First-principles data

Within r2SCAN, orthorhombic Cu₁₄AuAl in #38 is found to have a n(Cu 3d) per atom summed over filled states of 9.8, a normalized first moment of the occupied Cu 3d projected density of states about EF of -3.03 eV, a n(Au 5d) per atom summed over filled states of 9.7, a normalized first moment of the occupied Au 5d projected density of states about EF of -5.90 eV, a n(Al 3p) per atom summed over filled states of 2.8 and a normalized first moment of the occupied Al 3p projected density of states about EF of -4.37 eV. Within r2SCAN+rVV10, cubic Rb₂SiCl₆ in #225 is found to have a n(Rb 4p) per atom summed over filled states of 6.0, a normalized first moment of the occupied Rb 4p projected density of states about the VBM of -8.54 eV, a n(Si 3p) per atom summed over filled states of 2.0, a n(Cl 3p) per atom summed over filled states of 5.5 and a normalized first moment of the occupied Cl 3p projected density of states about the VBM of -1.68 eV. Within r2SCAN+U, monoclinic La₂NiSnO₆ in #14 is found to have a n(Sn 5s) per atom summed over filled states of 0.6, a normalized first moment of the occupied Sn 5s projected density of states about the VBM of -6.69 eV, a n(Sn 5p) per atom summed over filled states of 0.8, a normalized first moment of the occupied Sn 5p projected density of states about the VBM of -4.02 eV, a n(O 2p) per atom summed over filled states of 4.9 and a normalized first moment of the occupied O 2p projected density of states about the VBM of -2.27 eV. Within r2SCAN, tetragonal La₂Ir₄InSi₃ in #115 is found to have a n(La 5d) per atom summed over filled states of 2.1, a normalized first moment of the occupied La 5d projected density of states about EF of -3.00 eV, a n(La 4f) per atom summed over filled states of 0.2, a normalized first moment of the occupied La 4f projected density of states about EF of -2.09 eV, a n(Ir 5d) per atom summed over filled states of 8.1 and a normalized first moment of the occupied Ir 5d projected density of states about EF of -3.08 eV. monoclinic C₁₁H₁₅N₃O₃ in #4 was studied in r2SCAN+rVV10, where its n(C 2p) per atom summed over filled states equals 2.8, its normalized first moment of the occupied C 2p projected density of states about the VBM equals -5.39 eV, its n(H 1s) per atom summed over filled states equals 0.7, its normalized first moment of the occupied H 1s projected density of states about the VBM equals -5.54 eV, its n(O 2p) per atom summed over filled states equals 4.5 and its normalized first moment of the occupied O 2p projected density of states about the VBM equals -3.52 eV. Within r2SCAN, HfRhIrZn in F-43m is found to have a n(Zn 3d) per atom summed over filled states of 10 and a normalized first moment of the occupied Zn 3d projected density of states about EF of -7.41 eV. Within r2SCAN, Ti3NiPd3 in C2/m is found to have a n(Ti 3d) per atom summed over filled states of 2.8, a normalized first moment of the occupied Ti 3d projected density of states about EF of -1.99 eV, a n(Ni 3d) per atom summed over filled states of 8.8, a normalized first moment of the occupied Ni 3d projected density of states about EF of -2.25 eV, a n(Pd 4d) per atom summed over filled states of 9.2 and a normalized first moment of the occupied Pd 4d projected density of states about EF of -3.83 eV. Within r2SCAN, monoclinic Sc₄As₂PS in #10 is found to have a n(Sc 3d) per atom summed over filled states of 1.8, a normalized first moment of the occupied Sc 3d projected density of states about EF of -3.27 eV, a n(As 4s) per atom summed over filled states of 1.6, a normalized first moment of the occupied As 4s projected density of states about EF of -11.32 eV, a n(As 4p) per atom summed over filled states of 4.1 and a normalized first moment of the occupied As 4p projected density of states about EF of -3.17 eV. tetragonal ordered LiMgRhIn₀.₅Ga₀.₅ in #115 was studied in r2SCAN, where its n(Rh 4d) per atom summed over filled states equals 8.7, its normalized first moment of the occupied Rh 4d projected density of states about EF equals -2.29 eV, its n(In 5s) per atom summed over filled states equals 1.3, its normalized first moment of the occupied In 5s projected density of states about EF equals -6.26 eV, its n(In 5p) per atom summed over filled states equals 2.8 and its normalized first moment of the occupied In 5p projected density of states about EF equals -2.83 eV. Within r2SCAN, tetragonal MgRhPt₂ in #123 is found to have a n(Rh 4d) per atom summed over filled states of 8.5, a normalized first moment of the occupied Rh 4d projected density of states about EF of -2.31 eV, a n(Pt 5d) per atom summed over filled states of 9.0 and a normalized first moment of the occupied Pt 5d projected density of states about EF of -3.54 eV. TlAgPuS3 in Cmcm was studied in r2SCAN, where its n(Pu 5f) per atom summed over filled states equals 5.1, its normalized first moment of the occupied Pu 5f projected density of states about the VBM equals -1.44 eV, its n(S 3p) per atom summed over filled states equals 4.5 and its normalized first moment of the occupied S 3p projected density of states about the VBM equals -2.45 eV. Within r2SCAN+rVV10, TlGaHfBr6 in P-31c is found to have a n(Hf 5d) per atom summed over filled states of 2.5, a n(Br 4p) per atom summed over filled states of 5.3 and a normalized first moment of the occupied Br 4p projected density of states about the VBM of -2.44 eV. CsSnIBr₂ perovskite in #123 was studied in r2SCAN+rVV10, where its n(Cs 5p) per atom summed over filled states equals 6.0, its normalized first moment of the occupied Cs 5p projected density of states about the VBM equals -9.69 eV, its n(Sn 5s) per atom summed over filled states equals 1.9, its normalized first moment of the occupied Sn 5s projected density of states about the VBM equals -6.71 eV, its n(Sn 5p) per atom summed over filled states equals 1.6 and its n(I 5p) per atom summed over filled states equals 5.4. cubic MgIrPdSn in #216 was studied in r2SCAN, where its n(Sn 5p) per atom summed over filled states equals 3.0 and its normalized first moment of the occupied Sn 5p projected density of states about EF equals -4.49 eV. Within r2SCAN+rVV10, orthorhombic CsYbAlSe₃ in #63 is found to have a n(Se 4p) per atom summed over filled states of 4.7 and a normalized first moment of the occupied Se 4p projected density of states about EF of -4.23 eV. hexagonal Y₃PtAg₂In₃ in #189 was studied in r2SCAN, where its n(Y 4d) per atom summed over filled states equals 2.0, its normalized first moment of the occupied Y 4d projected density of states about EF equals -2.09 eV, its n(Pt 5d) per atom summed over filled states equals 9.0, its normalized first moment of the occupied Pt 5d projected density of states about EF equals -3.39 eV, its n(Ag 4d) per atom summed over filled states equals 9.7 and its normalized first moment of the occupied Ag 4d projected density of states about EF equals -5.34 eV.